formula & space group & method & volume per atom [Å³ per atom] \\
\hline
PaMnNSe2 & P4/nmm & DFT (r2SCAN) & 19.4 \\
ordered GaP0.25Sb0.75 & P3m1 & hybrid DFT (HSE06) & 26.7 \\